Computed values

Tl2MgNiF6 [Fm-3m] | DFT-HSE06 | magnitude of the largest Ni magnetic moment within atomic spheres 1.78 Bohr magnetons
PuRu2 [Fd-3m] | DFT-r2SCAN | Pu-site μ_spin magnitude (incl. SOC) 4.60 Bohr magnetons | Ru-site μ_spin magnitude (incl. SOC) 0.95 Bohr magnetons | total spin magnetic moment with spin-orbit coupling 3.15 μB per formula unit
Y2Ni3 [Cmce] | DFT-r2SCAN | shortest Ni–Ni distance 2.42 Å | closest Y–Ni contact distance 2.82 Å
FeCoP [P4/nmm] | DFT-r2SCAN | optical reflectivity R at 450 nm 58 % | optical reflectivity R at 550 nm 59 % | optical reflectivity R at 633 nm 56 % | optical reflectivity R at 650 nm 56 %
anti-CdI2-type dititanium oxide | DFT-r2SCAN | bulk elastic modulus 198 GPa
Zr6RuIn2 [P-62m] | DFT-r2SCAN | interband imaginary permittivity ε″ at 0.5 eV 82 | interband imaginary permittivity ε″ at 0.75 eV 43 | interband imaginary permittivity ε″ at 1 eV 32 | interband imaginary permittivity ε″ at 1.25 eV 26 | interband imaginary permittivity ε″ at 1.5 eV 21 | interband imaginary permittivity ε″ at 2 eV 18
Sc2Te3 [P-31c], at 300 K | r2SCAN+rVV10 | lattice contribution to the thermal conductivity 3.4 W/m·K | lattice thermal conductivity without isotope scattering 3.4 W/m·K | phonon thermal conductivity κ_ph in grains of size 100 nm 2.1 W/m·K | phonon thermal diffusivity D_ph 2.5 mm²/s | constant-volume volumetric heat capacity ρc_v 1.33 MJ/(m³ K) | heat-capacity-weighted anharmonic linewidth (% of frequency) 1.6
amorphous Se-Ga-Ge (26 at.% Ga and 25 at.% Ge, balance Se) | r2SCAN with HSE06's shift (remark: a learned potential made the glass) | refractive index at 1550 nm 3.165
Rb2InBiH [P21/m] | DFT-HSE06 | computed band gap including spin-orbit coupling 0.00 eV
NaGdF4 (sodium gadolinium fluoride) [P1] | DFT-r2SCAN | mass density 5.67 g/cm3 | E_compound − E_competing phases -33 meV/atom | cohesive energy 5.39 eV/atom
YbCo3 [R-3m] | DFT-r2SCAN | plasma energy 3.07 eV | root mean square (RMS) electron velocity on the Fermi surface 2.18 ×10⁵ m/s | ρ·λ 18.2 ×10⁻¹⁶ Ω m² | minimum plasma frequency 2.69 eV | highest plasma frequency ω_p in any direction 3.24 eV | resistivity–mean free path product along the best axis 16.5 ×10⁻¹⁶ Ω m²
Li2InGaSe4 [I-4] | B3LYP | computed direct band gap 2.969 eV
Ag5In2 [C2/c] | DFT-r2SCAN | plasma energy 6.38 eV | root mean square (RMS) electron velocity on the Fermi surface 10.2 ×10⁵ m/s | ρ·λ 13.1 ×10⁻¹⁶ Ω m² | minimum plasma frequency 6.04 eV | highest plasma frequency ω_p in any direction 6.83 eV | resistivity–mean free path product along the best axis 12.2 ×10⁻¹⁶ Ω m²
La(HCO2)3 [R3m] | DFT-r2SCAN | effective mass of conduction electrons within the a–b plane 2.5 m_e | m_e*[001] 2.6 m_e
MgZnSeTe [R3m], +0.8% biaxial strain parallel to (0001) | PBEsol on HSE06 bands+SOC | 300 K electron mobility averaged over x, y and z 564.2 cm²/(V s) | average in-plane electron mobility at 300 K (strain plane) 574.9 cm²/(V s) | μ_e at 300 K (⊥ strained plane) 542.8 cm²/(V s) | direction-averaged hole drift mobility at 300 K 103.1 cm²/(V s) | average hole drift mobility in the plane of strain at 300 K 148.2 cm²/(V s) | μ_h,⊥ (⊥ to strained plane, T = 300 K) 12.84 cm²/(V s)
Fr2Au2P2Se6 [C2/m] | r2SCAN+rVV10 | mean net atomic charge of Fr from Bader analysis 0.82 e | mean net atomic charge of Au from Bader analysis -0.04 e | mean net atomic charge of P from Bader analysis 0.42 e | mean net atomic charge of Se from Bader analysis -0.40 e
C14 Laves phase NbFe2 [P63/mmc] | DFT-PBE | formation enthalpy -0.15 eV/atom; vs measured: formation enthalpy = -61.4 kJ/mol (C14)
NbCoGa [P63/mmc] | DFT-r2SCAN | density of states at the Fermi level 0.58 per eV per atom
KCu2NbSe4 [Ama2] | DFT-r2SCAN | r2SCAN band gap before spin-orbit correction 1.60 eV
NbTeSe4 [P21/c], wavelength: 633, thickness: 10 | r2SCAN, from the optical spectrum | free-carrier plasma energy 4.00 eV
CsZn4As2P [P4/mmm] | DFT-r2SCAN | computed band gap E_g 0.06 eV
La8RhIr5 [I-4] | DFT-r2SCAN | V_zz at the Rh nucleus -10.6 ×10²¹ V/m² | quadrupole asymmetry parameter for rhodium 0.00
LaTaN2 [R-3m], (10-14)-oriented surface | DFT-r2SCAN | WF 1.83 eV
PtSbSe [Pmn21] | DFT-PBEsol | frequency of the lowest Γ-point optical mode (negative values denote imaginary frequencies) 66.71 cm-1